According to r²SCAN+rVV10, the (100) surface of ScGaAl [Pnma, #62] (9.9 Å film) has a density of states N(E) averaged over approximately E<sub>F</sub> ± 0.2 eV of 0.693 states/eV per atom.

At the vdW-DF3-opt2 level, ε-tantalum nitride [P-62m, #189] (at 6 GPa) shows a density of states N(E) averaged over approximately E<sub>F</sub> ± 0.2 eV of 0.096 states/eV per atom.